Simulation summary

1. Ag1 Cl1 Sb2 Se3 (space group P2₁/m, No. 11): r²SCAN+rVV10 unit cell volume (14 atoms) 356.4 Å³, volume per atom 25.46 Å³
2. Re1 S1 Se1 (space group P-1, No. 2): vdW-DF-cx unit cell volume 467.3 Å³, number of formula units Z 8, volume per atom 19.47 Å³
3. C2H6Mg (space group P21/c): rVV10 unit cell volume 160.0 Å³, number of formula units Z 2
4. N2 W1 Zr1 (space group P-6, No. 174): SevenNet-l3i5 (machine-learned potential) unit cell volume 143.3 Å³, number of atoms in the cell 12
5. Ag2 I4 Zn1 (space group I-4, No. 82): r2SCAN unit cell volume 502.7 Å³, number of formula units Z 2
6. orthorhombic perovskite BaTiO₃: PBE unit cell volume (Z = 2) 134.9 Å³
7. WMoGeSi3 (space group Amm2): WC unit cell volume 165.7 Å³, number of formula units Z 2
8. Al1 B2 N2 P1 (space group P3m1, No. 156): PBEsol unit cell volume 57.05 Å³, number of atoms in the cell 6
9. Ag3InP2O8 (space group C2/m): MACE-MPA-0 (machine-learned potential) unit cell volume (28 atoms) 376.6 Å³
10. Cr1 In37 Li1 Mg1 N40 (space group Pm, No. 6): r2SCAN unit cell volume 1234 Å³, number of formula units Z 1
11. Lu2 Mo1 O5 (space group C2/m, No. 12): r2SCAN unit cell volume (64 atoms) 809.6 Å³
12. Pd5Au4Al (space group Cmmm): PBEsol unit cell volume 307.8 Å³, number of atoms in the cell 20
13. Hf2 La1 O7 Sc1 (space group C2, No. 5): PBEsol unit cell volume (Z = 2) 341.0 Å³, volume per atom 15.50 Å³
14. He (space group Fm-3m): HSE06+D3 (remark: doubtful: two programs disagree under rVV10) unit cell volume 50.75 Å³, number of atoms in the cell 4
15. Co2 Fe3 (space group C2/m, No. 12): PBE unit cell volume 114.8 Å³, number of atoms in the cell 10
16. Ag1 Se2 Tl1 (space group P-31m, No. 162): r²SCAN-L unit cell volume 694.1 Å³, number of formula units Z 6